Computed values

compound	space group	functional	result
La3CoIn3Si2	P-62m	r²SCAN	unit cell volume (Z = 1) 215.8 Å³; volume per atom 23.98 Å³
Ba5Pd6	Cmmm	r²SCAN	conventional cell volume 644.4 Å³; number of formula units Z 2; volume per atom 29.29 Å³
Ni4InSn6	I-42m	PET-OMat-S (machine-learned potential)	unit-cell volume (Z = 2) 440.3 Å³
IrRhPt10	I4/mmm	r2SCAN+SOC	volume of the conventional unit cell (24 atoms) 361.9 Å³